First-principles data

r²SCAN+rVV10 predicts that a GeOsSe(100) slab (space group Pmn2₁) has a surface energy σ of 1.66 J/m2.
r2SCAN predicts that a Nb₂Ra₅O₁₀(111) slab (space group Cmc2₁) (remark: may be polar) has a surface energy σ of 0.72 J/m2.
r²SCAN+rVV10 predicts that the (110) surface of Sb2SiO5 (space group Cmc21) has a surface energy σ of 0.66 J/m2.
r2SCAN gives the (10-2) surface of CsLi2(OH)3 (space group P21/m) a surface energy σ of 0.25 J/m2.
r²SCAN+U predicts that a FeRbO₂(100) slab (space group Pna2₁) has a surface energy σ of 0.88 J/m2.
r²SCAN+rVV10 predicts that an Ir₄Ba₅As₄Br₂F₄(001) slab (space group I4/mmm) has a surface energy σ of 0.20 J/m2.
r²SCAN+rVV10 gives the (101) surface of Tl2SiTe4 (space group Pnma) a surface energy σ of 0.28 J/m2.
r2SCAN gives a CuAl2-type NiTa₂(110) slab (no spin) a surface energy σ of 2.96 J/m2.
r²SCAN+rVV10 gives a Na₃SbTeSe₃(134̄1) slab (space group R3m) a surface energy σ of 0.34 J/m2.
r²SCAN+rVV10 predicts that an In₂Bi₂Te₅(101̄0) slab (space group P3̄m1) (terminated by Te (out of BiTe₂), with BiTe (out of BiTe₂) and In₂Te beneath) has a surface energy σ of 0.46 J/m2.
r2SCAN predicts that the (1-10) surface of KCu15InGa8Al7Te32 (space group P1) has a surface energy σ of 0.30 J/m2.
r²SCAN+D4+SOC predicts that a SrLiP(112̄0) slab (space group P6̄m2) (8.5 Å film) has a surface energy σ of 0.95 J/m2.
r2SCAN gives a Pd₅CaAs₂(121) slab (space group Immm) a surface energy σ of 0.99 J/m2.
r2SCAN predicts that a CoMoB(210) slab (space group Pnma) (B-terminated, with Mo beneath) has a surface energy σ of 3.26 J/m2.
PBEsol predicts that a Ru₇B₃(101̄1) slab (space group P6₃mc) has a surface energy σ of 3.11 J/m2.
r²SCAN+rVV10 predicts that a Bi₄Ag₄Sr₃Ba(100) slab (space group C2/m) has a surface energy σ of 0.82 J/m2.
PBEsol predicts that the (001) surface of K3Cu2Au11 (space group P21/m) has a surface energy σ of 0.31 J/m2.
r2SCAN predicts that a MnP-type IrSi(011) slab (Si-terminated, with Ir beneath) has a surface energy σ of 1.67 J/m2.
r2SCAN predicts that the (101) surface of SmPtGa (space group Pnma) has a surface energy σ of 1.13 J/m2.
PBEsol predicts that the (001) surface of Hf2Ta3 (space group C2/m) (5.8 Å film) has a surface energy σ of 2.36 J/m2.
r2SCAN gives an InHfAg₂(110) slab (space group Fm3̄m) a surface energy σ of 1.22 J/m2.
PBEsol predicts that an ordered In₀.₈Ga₀.₂As(100) slab (space group I4̄) (4.7 Å film) has a surface energy σ of 0.85 J/m2.
PET-OMAD-S (machine-learned potential) gives the (100) surface of PdAl3 (space group Pnma) (6.7 Å film) a surface energy σ of 1.29 J/m2.
r2SCAN gives the (310) surface of Sr5Bi2O2 (space group Ima2) a surface energy σ of 0.65 J/m2.
r²SCAN+rVV10 predicts that a Cu₂Ti₃O(110) slab (space group P4₁32) has a surface energy σ of 2.29 J/m2.
r2SCAN predicts that the (31-1) surface of Ca2Zr3O8 (space group C2/m) has a surface energy σ of 0.91 J/m2.
r2SCAN gives a CdBaPF(112̄0) slab (space group P6₃mc) a surface energy σ of 0.60 J/m2.
r²SCAN+rVV10 predicts that a PaCl₅(130) slab (space group C2/c) has a surface energy σ of 0.10 J/m2.
PBEsol gives the (221) surface of BeAl3 (space group Pm-3m) a surface energy σ of 1.08 J/m2.
r2SCAN gives a CoThSb(310) slab (space group F4̄3m) (no spin) a surface energy σ of 1.24 J/m2.
rVV10 gives an AlNiTh(101̄0) slab (space group P6̄2m) (6.0 Å film) (remark: doubtful: it includes the strain energy of another functional's geometry) a surface energy σ of 1.63 J/m2.
r2SCAN gives a MoFe₃O₆(110) slab (space group Ia3̄) a surface energy σ of 1.04 J/m2.